Formula, Symmetry, System, experimental value, Method, Remark, Electronic specific heat coefficient [mJ/(mol K²)]
orthorhombic NbNi2Al8, Immm, (100) in-plane biaxial strain of +1.5%, -, PBEsol+DMFT, -, 9.70
Co7Au2, P-31m, -, -, PBEsol+DMFT, -, 187.92
LaCuSb2O7Cl, P4/mmm, at 3 GPa, -, PBEsol+DMFT, -, 14.32
rhombohedral V4N3, R-3m, -, -, PBEsol+DMFT, -, 18.032
TiRh2Zn, Fm-3m, -, -, PBEsol+DMFT, -, 1.392
infinite-layer SrCuO2, P4/mmm, -, -, PBEsol+DMFT, -, 2.796
tetragonal ReNi4, I4/m, -, -, PBEsol+DMFT, -, 8.550
PdNiAgIn2, P3m1, -, -, PBEsol+DMFT, -, 7.195
half-Heusler HfRuSb, -, -, -, PBEsol+DMFT, -, 8.508
orthorhombic Sc2CoAs(010), Amm2, 10.7 Å thick film, -, PBEsol+DMFT, -, 13.224
Ti2SiN, R-3m, on the lattice of Ti2GeN, -, PBEsol+DMFT, -, 7.288
cubic Ta2WRu, F-43m, -, -, PBEsol+DMFT, -, 8.248
cubic Rh7Co, Fm-3m, -, -, PBEsol+DMFT, not the ground state, 42.944
trigonal Ta2W2MoN5, P3m1, -, -, PBEsol+DMFT, -, 10.05
tetragonal LaFeSi, P4/nmm, -, -, PBEsol+DMFT, -, 9.306
tetragonal CoPtAs, P4/nmm, using the CoNiAs cell parameters, -, PBEsol+DMFT, -, 2.562
FeB, Cmcm, -, FeB (Pnma): Sommerfeld coefficient = 10.33 mJ/(mol K²), PBEsol+DMFT, -, 22.88
orthorhombic Co4Al2InGe, Pmmm, -, -, PBEsol+DMFT, -, 35.440
tetragonal MgCoGa, P4/nmm, -, -, PBEsol+DMFT, -, 2.766
W2Nb2C3, C2/m, -, -, PBEsol+DMFT, -, 7.049
orthorhombic HfRhPtAu, Pmmm, -, -, PBEsol+DMFT, -, 0.704
tetragonal LaCoP, I41md, (001) in-plane biaxial strain of -0.8%, -, PBEsol+DMFT, -, 11.256
NbCrN, P4/nmm, -, -, PBEsol+DMFT, -, 2.997
tetragonal TiCu5As, P4/mmm, -, -, PBEsol+DMFT, -, 16.156
HfMoWN3, Imm2, -, -, PBEsol+DMFT, -, 8.382
Rh2Sb, Pnma, "(100) surface, 5.7 Å film", -, PBEsol+DMFT, -, 9.165
tetragonal YIrCoSi2, I-4m2, -, -, PBEsol+DMFT, -, 6.800
orthorhombic RuRhCo6, Pmm2, (001) in-plane biaxial strain of -1%, -, PBEsol+DMFT, -, 94.88
rhombohedral MgPd5, R32, -, -, PBEsol+DMFT, -, 10.230
rhombohedral ScHf2Fe9, R-3m, (0001) in-plane biaxial strain of +1.5%, -, PBEsol+DMFT, -, 179.0
tetragonal VNi2Ga(100), I4/mmm, 5.9 Å thick film, -, PBEsol+DMFT, -, 22.468
rhombohedral Co2AgAl4, R-3m, -, -, PBEsol+DMFT, -, 22.645